With r²SCAN, from the Fermi surface, we obtain for MoB-type WB a mean plasma energy ħω_p of 5.90 eV.
Calculations on tetragonal TiPd3 (I4/mmm, no. 139) with PBEsol, from the Fermi surface yield a mean plasma energy ħω_p of 3.86 eV.
With r²SCAN+rVV10, from the Fermi surface, we obtain for Sm11Ni4In9 (Cmmm) a mean plasma energy ħω_p of 2.35 eV.
Calculations on orthorhombic ScSn (Cmcm, no. 63) with r²SCAN, from the Fermi surface yield a mean plasma energy ħω_p of 3.69 eV.
With r²SCAN+rVV10, from the Fermi surface, we obtain for rhombohedral Bi9Sb4As3 (R-3m, no. 166) a mean plasma energy ħω_p of 3.32 eV.
Calculations on L12 YAl3 with r²SCAN, from the Fermi surface yield a mean plasma energy ħω_p of 6.06 eV.
With r²SCAN, from the Fermi surface, we obtain for monoclinic Ir4GeSi3 (Pm, no. 6) a mean plasma energy ħω_p of 4.31 eV.